DFT results

Compound; Symmetry; Theory; Result
intermetallic CoPt₄; I4/m; HSEsol; "volume of the conventional unit cell 144.4 Å³; number of atoms in the cell 10"
In₂SSe; Cm; PBE+D3(BJ); "cell volume V 195.7 Å³; number of formula units Z 2; volume per atom 24.46 Å³"